[ab initio molecular dynamics (r2SCAN+rVV10, at a learned potential's melting point)] 3R-CaSi2 (R-3m, rhombohedral), temperature: melting, phases: both: melting enthalpy ΔHm from first-principles molecular dynamics = 76.5 kJ/mol, volume change on melting = 3.0 %, DFT-MD liquid density ρL at the computed Tm = 2.23 g cm⁻³, mean self-diffusion coefficient D of the liquid at the calculated melting temperature from ab initio molecular dynamics = 2.0 10⁻⁵ cm²/s, electronic density of states at the Fermi energy, N(EF), in the molten state at the predicted melting temperature (ab initio MD) = 0.36 per eV and atom, volume of the solid at the calculated melting point from ab initio molecular dynamics = 23.23 Å3/atom
[PBEsol+DMFT] tetragonal Ta3NbZn4 (I4mm, tetragonal): γ = 17.696 mJ/(mol K²)
[r2SCAN meta-GGA] Pd3In7:Ni,Sn (2 Ni_Pd per 6 Pd sites, 1 Sn_In per 14 In sites): relative volume change upon formation from the pure elements = -7.78 %, ΔfH = -0.371 eV/atom, energy above the convex hull of competing phases = -0.0019 eV/atom
[r2SCAN meta-GGA] Fe3Sn in which bismuth replaces 2 of 6 tin atoms (remark: it fails the test of stability): relative volume change upon formation from the pure elements = -10.57 %, ΔfH = 0.1206 eV/atom, energy above the convex hull of competing phases = 0.1206 eV/atom
[PBEsol+DMFT] tetragonal CdPd5Zn2 (P42/mmc, tetragonal): γ = 5.384 mJ/(mol K²)
[PBEsol+DMFT] In3TiSn2O6 (C2/m), C2/m order with 67% unlike pairs: γ = 31.58 mJ/(mol K²)
[r2SCAN meta-GGA] monoclinic Ca8AuSn2 (C2/m, monoclinic): E above hull = 50 meV atom⁻¹, E_coh = 2.97 eV atom⁻¹, D(EF) = 0.40 per eV per atom, Sommerfeld constant without mass enhancement = 10.2 mJ/(mol K²), volumetric mass density = 3.56 g cm⁻³, DFT+SOC formation energy = -0.555 eV atom⁻¹
[r2SCAN meta-GGA] tetragonal Sc2MnInC (P4/mmm, tetragonal): E above hull = 0.0 meV atom⁻¹, E_coh = 4.86 eV atom⁻¹, D(EF) = 0.34 per eV per atom, Sommerfeld constant without mass enhancement = 4.05 mJ/(mol K²), volumetric mass density = 5.34 g cm⁻³
[r2SCAN, harmonic, at constant volume] orthorhombic BaAgIn4 (Cmcm, orthorhombic), element: In: CV(298 K) from r2SCAN harmonic phonons = 147.6 J/(mol K)
[a learned potential, harmonic, at constant volume, without any electrons' part, on a structure that the potential relaxed and DFT didn't] Ca2FeOsO6 (P21/c): harmonic vibrational heat capacity at T = 298 K using a machine-learning force field (MLFF) = 195 J/(mol K)
[r2SCAN meta-GGA] tetragonal La2Rh3PtSn4 (P-4m2, tetragonal): E above hull = 32 meV atom⁻¹, E_coh = 5.13 eV atom⁻¹, D(EF) = 0.73 per eV per atom, Sommerfeld constant without mass enhancement = 17.3 mJ/(mol K²), volumetric mass density = 9.45 g cm⁻³, DFT+SOC formation energy = -0.828 eV atom⁻¹
[r2SCAN+rVV10] orthorhombic Sr3Pd2Sb3 (Cmcm, orthorhombic): E above hull = 13 meV atom⁻¹, E_coh = 3.92 eV atom⁻¹, D(EF) = 0.28 per eV per atom, Sommerfeld constant without mass enhancement = 5.20 mJ/(mol K²), volumetric mass density = 6.53 g cm⁻³, DFT+SOC formation energy = -1.030 eV atom⁻¹
[r2SCAN+rVV10] trigonal HgAsP (P3m1, trigonal): vib. entropy (50 K) = 44.4 J/(mol K), vib. entropy (100 K) = 74.7 J/(mol K), vib. entropy (200 K) = 114.3 J/(mol K), vib. entropy (298 K) = 141.0 J/(mol K), vib. entropy (600 K) = 191.1 J/(mol K), vib. entropy (1000 K) = 228.9 J/(mol K)
[PET-OMat, harmonic, on a structure that the potential relaxed and DFT didn't] orthorhombic MgRu2O5 (Pmn21, orthorhombic): upper edge divided by lower edge of the lowest-frequency gap in the phonon spectrum computed with a machine-learning force field (1 without a gap) = 1, zero-point energy from a machine-learned potential = 73.0 meV atom⁻¹, vibrational entropy at 298 K by a learned potential = 123.2 J/(mol K)
[r2SCAN meta-GGA] PdPt2Al2 (P4/mbm): E above hull = 77 meV atom⁻¹, E_coh = 5.44 eV atom⁻¹, D(EF) = 0.33 per eV per atom, Sommerfeld constant without mass enhancement = 3.85 mJ/(mol K²), volumetric mass density = 12.3 g cm⁻³, DFT+SOC formation energy = -0.882 eV atom⁻¹
[GGA-PBEsol] rhombohedral BaCaS2 (R-3m, rhombohedral): standard entropy at 298.15 K = 135.68 J/(mol K)
[ab initio molecular dynamics (r2SCAN, at a learned potential's melting point)] hexagonal DyAgSn (P63mc, hexagonal): melting enthalpy ΔHm from first-principles molecular dynamics = 79.5 kJ/mol, volume change on melting = 5.9 %, volume of the solid at the calculated melting point from ab initio molecular dynamics = 25.35 Å3/atom, DFT-MD liquid density ρL at the computed Tm = 8.02 g cm⁻³, mean self-diffusion coefficient D of the liquid at the calculated melting temperature from ab initio molecular dynamics = 1.4 10⁻⁵ cm²/s, electronic density of states at the Fermi energy, N(EF), in the molten state at the predicted melting temperature (ab initio MD) = 0.54 per eV and atom
[r2SCAN+rVV10] Sr2Pd3BiSb4 (P-4m2): E above hull = 112 meV atom⁻¹, E_coh = 3.73 eV atom⁻¹, D(EF) = 0.40 per eV per atom, Sommerfeld constant without mass enhancement = 9.4 mJ/(mol K²), volumetric mass density = 7.73 g cm⁻³, DFT+SOC formation energy = -0.615 eV atom⁻¹
[r2SCAN meta-GGA] Y4Ru3Ag (P4/mmm): E above hull = 15 meV atom⁻¹, E_coh = 5.13 eV atom⁻¹, D(EF) = 0.41 per eV per atom, Sommerfeld constant without mass enhancement = 7.76 mJ/(mol K²), volumetric mass density = 7.79 g cm⁻³
[GGA-PBEsol] monoclinic Sc2InGaN4 (P2/m, monoclinic): min. optical phonon freq. at Γ (imag. as negative) = 90.83 1/cm, linear CTE α_avg (300 K) = 10.96 ×10⁻⁶ K⁻¹, mode-averaged Grüneisen parameter at room temperature = 2.270, heat capacity Cp at room temperature = 162.80 J/(mol K), standard entropy at 298.15 K = 159.12 J/(mol K)
[r2SCAN meta-GGA] ZnGeP2 (P-4m2): heat capacity at constant volume (50 K) = 18.8 J/(mol K), heat capacity at constant volume (100 K) = 44.4 J/(mol K), heat capacity at constant volume (200 K) = 75.6 J/(mol K), heat capacity at constant volume (298 K) = 87.2 J/(mol K), heat capacity at constant volume (600 K) = 96.4 J/(mol K), heat capacity at constant volume (1000 K) = 98.4 J/(mol K); vs measured: ZnGeP2 (I-42d): heat capacity 78.4 J/(mol K) (single crystal)
[PBEsol+DMFT] orthorhombic CaYCo2Ga (Imm2, orthorhombic): γ = 16.625 mJ/(mol K²)
[r2SCAN meta-GGA] Fe8N3 (C2): E above hull = 108 meV atom⁻¹, E_coh = 4.69 eV atom⁻¹, D(EF) = 0.58 per eV per atom, Sommerfeld constant without mass enhancement = 15.1 mJ/(mol K²), volumetric mass density = 7.12 g cm⁻³
[r2SCAN meta-GGA] Sc2WRh5B2 (P4/mbm): E above hull = 84 meV atom⁻¹, E_coh = 6.24 eV atom⁻¹, D(EF) = 0.58 per eV per atom, Sommerfeld constant without mass enhancement = 13.7 mJ/(mol K²), volumetric mass density = 9.93 g cm⁻³, DFT+SOC formation energy = -0.672 eV atom⁻¹
[r2SCAN meta-GGA] hexagonal Zr6GaSb2 (P-62m, hexagonal): E above hull = 0.0 meV atom⁻¹, E_coh = 5.41 eV atom⁻¹, D(EF) = 0.30 per eV per atom, Sommerfeld constant without mass enhancement = 6.30 mJ/(mol K²), volumetric mass density = 7.21 g cm⁻³, DFT+SOC formation energy = -0.737 eV atom⁻¹
[r2SCAN, harmonic, at constant volume] trigonal Cs2RbH3 (P-3m1, trigonal), element: H: CV(298 K) from r2SCAN harmonic phonons = 121.2 J/(mol K)
[r2SCAN meta-GGA] tetragonal MoPd12Zn3 (P4/mmm, tetragonal): E above hull = 43 meV atom⁻¹, E_coh = 3.97 eV atom⁻¹, D(EF) = 0.73 per eV per atom, Sommerfeld constant without mass enhancement = 27.7 mJ/(mol K²), volumetric mass density = 11.14 g cm⁻³
[r2SCAN+rVV10, harmonic, at constant volume] tetragonal Ba2Ca2As2O (I4/mmm, tetragonal): CV(298 K) from r2SCAN harmonic phonons = 163.8 J/(mol K)
[r2SCAN meta-GGA] cubic LuCu5: E above hull = 0.0 meV atom⁻¹, E_coh = 4.15 eV atom⁻¹, D(EF) = 0.54 per eV per atom, Sommerfeld constant without mass enhancement = 7.68 mJ/(mol K²), volumetric mass density = 9.94 g cm⁻³
[r2SCAN meta-GGA] orthorhombic CrRh4Ir (Cmmm, orthorhombic): E above hull = 0.0 meV atom⁻¹, E_coh = 5.53 eV atom⁻¹, D(EF) = 0.88 per eV per atom, Sommerfeld constant without mass enhancement = 12.42 mJ/(mol K²), volumetric mass density = 13.31 g cm⁻³, DFT+SOC formation energy = -0.134 eV atom⁻¹
[PBEsol+DMFT at 600 K with a fixed double counting] orthorhombic Ni3Cu13 (Amm2, orthorhombic): relative DMFT spectral weight of the magnetic ions at the poorer gap edge (taken as 0 for no gap or a gap set by a wide band) = 0.00 %, electronic heat capacity coefficient by DMFT = 23.4 mJ/(mol K²)
[PBEsol+DMFT] tetragonal Pd2InTi (P4/mmm, tetragonal): γ = 6.500 mJ/(mol K²)